Calculated properties

crystal  space group  system  method  result
ClO₂F  P2₁2₁2₁, no. 19  -  r²SCAN  net spin moment 0.00 μ_B/atom
Li4GeSiO6  C2  -  r²SCAN  electron DOS effective mass 0.68 m_0; CB effective density of states at 300 K 1.4e+19 per cm³; energy distance from the lowest conduction band to the next 2.63 eV; hole mass 2.3 m_0; valence-band density-of-states effective mass 2.8 m_0; effective density of states for holes at T = 300 K 1.2e+20 per cm³
CuBe₂GaS₄  I-42m, no. 121  -  r²SCAN  average Bader volume of Cu 13.3 Å³; average Bader volume of Be 2.1 Å³; average Bader volume of Ga 12.0 Å³; average Bader volume of S 25.5 Å³
Sr2CoNbO6  Fm-3m  (311) surface, ending in half a plane of Nb over SrO3  r2SCAN+U  change in distance of the outermost Nb atoms from the slab midplane on relaxation -0.21 Å